compound & space group & functional & calculated band gap [eV] \\
\hline
MgBe$_2$As$_2$ (magnesium beryllium arsenide) & No. 164 & HSE06 & 0.99 \\
RbPbSb (rubidium lead antimonide) & No. 186 & HSE06 & 0.64 \\